Simulation summary

[G0W0 with the Wannier-Mott model (from r2SCAN)] α-SnS (space group Pnma) (remark: with the binding by the Wannier-Mott model): G0W0-BSE energy of the first direct exciton = 1.61 eV